Calculated properties

- cubic WTi in Fd-3m, single yttrium impurity atom: r2SCAN (remark: it replaces W) dissolution energy at saturation 2.14 eV, volume change ΔV 12.2 Å³ per solute atom
- tetragonal Pt3Ni in P4/mmm, single manganese impurity atom: r2SCAN (remark: it replaces Pt) dissolution energy at saturation 0.37 eV, volume change ΔV -1.0 Å³ per solute atom, impurity magnetic moment -4.1 μ_B